DFT results

MnAl2Ge (space group Cmcm), under biaxial strain of +3% in the (010) plane, other dimensions fixed by PBEsol+DMFT -> electronic heat capacity coefficient γ 10.808 mJ/(mol K²)